At the r²SCAN+rVV10 level, ZnV₂O₆(001) grown on InVO₄(001) shows a work of separation of 1.03 J/m², a shortest distance across of 1.91 Å and an interface dipole of 0.153 eV.
At the r²SCAN+rVV10 level, NdSF(001) grown on BaSnO₃(100) shows a work of separation of 1.26 J/m², a shortest distance across of 2.47 Å and an interface dipole of 0.572 eV.
At the r²SCAN+rVV10 level, Pm-3m SrTiO3(100) on R-3m RbLaO2(10-14) shows a work of separation of 2.55 J/m², a shortest distance across of 1.90 Å and an interface dipole of 3.08 eV.
According to r²SCAN+rVV10, LaSb(100) grown on YZn(110) has a work of separation of 1.42 J/m², a shortest distance across of 2.84 Å and a contact potential of 0.12 eV.
At the r²SCAN+rVV10 level, hexagonal Si₃N₄(112̄0) grown on SnO₂(100) shows a work of separation of 2.02 J/m², a shortest distance across of 1.59 Å and an interface dipole of -0.01 eV.
According to r²SCAN+rVV10, InGaN₂(010) [wurtzite (10-10)] grown on TiO₂(100) (P4₂/mnm) has a work of separation of 1.41 J/m², a shortest distance across of 1.85 Å and an interface dipole of -0.37 eV.
According to r²SCAN+rVV10, Fe(100) grown on Hf₃Te₂(001) has a work of separation of 0.972 J/m², a shortest distance across of 2.57 Å and a contact potential of -0.358 eV.
At the r²SCAN+rVV10 level, Zn₂SnO₄(100) [spinel (110)] grown on HoNiSb(110) shows a work of separation of 2.11 J/m² and a shortest distance across of 2.05 Å.
At the r²SCAN+rVV10 level, V₃Sn(100) grown on ScNbO₄(010) (remark: this method failed a lab check: work of separation) shows a work of separation of 2.18 J/m².
According to r²SCAN+rVV10, V₃B₄(001) grown on W₂B(101), lattice match 2 has a work of separation of 5.17 J/m², a shortest distance across of 1.91 Å and a contact potential of -0.362 eV.
At the r²SCAN+rVV10 level, Nb₂O₅(100) grown on Rb₂S(111) shows a work of separation of 0.356 J/m², a shortest distance across of 2.96 Å and an interface dipole of 2.05 eV.
According to r²SCAN+rVV10, Cs₂PtC₂(112̄0) grown on RbAlF₄(001) has a work of separation of 0.34 J/m², a shortest distance across of 2.96 Å and an interface dipole of 2.65 eV.
According to r²SCAN+rVV10, LaZn(111) grown on NaRhO₂(0001) (remark: this method failed a lab check: work of separation) has a work of separation of 1.37 J/m².
According to r²SCAN+rVV10, cubic CdS(110) grown on AgInSe₂(110) has a work of separation of 0.98 J/m², a shortest distance across of 2.48 Å and an interface dipole of -0.21 eV.
According to r²SCAN+rVV10, Ba₃SnO(110) grown on TiN(100) has a work of separation of 0.580 J/m², a shortest distance across of 2.82 Å and a contact potential of -0.981 eV.
According to r²SCAN+rVV10, MnAs(101̄0) grown on CaS(100) (remark: this method failed a lab check: work of separation) has a work of separation of 0.390 J/m².